- SrPrIr4 (space group F-43m): r²SCAN cell volume 453.4 Å³, number of atoms in the cell 24, volume per atom 18.89 Å³
- Sc4Ag2PdAl (space group R-3m): r²SCAN cell volume V (hexagonal axes, Z = 3) 463.6 Å³